1. Mo$_{2}$Sn$_{2}$S$_{5}$Se$_{3}$ [Cm]: r²SCAN+D3(BJ) (remark: doubtful) directional harmonic mean hole mass ⟨1/m$_{h}$*⟩⁻¹ 1.013 m0
2. Sn$_{2}$Pb$_{3}$Se$_{2}$Te$_{3}$ [C2/m]: TASK directional harmonic mean hole mass ⟨1/m$_{h}$*⟩⁻¹ 0.095 m0